When Ni₁₃In₉ with 5/13 substitution of Ni atoms by Pt and 4/9 substitution of In atoms by Al is calculated with r2SCAN, the volume change relative to the constituent elements is -10.2 %, the formation energy is -0.503 eV/atom and the energy relative to the lowest-energy decomposition products is 0.074 eV/atom.